* SnFeW (space group F-43m, No. 216): r²SCAN electron effective mass 0.22 m_0